First-principles data

Q: What does derived from the RPA on the volume (on r²SCAN's orbitals) give for AgIn2Te3I in Cm?
A: The density calculated in the random-phase approximation is 5.56 g/cm³.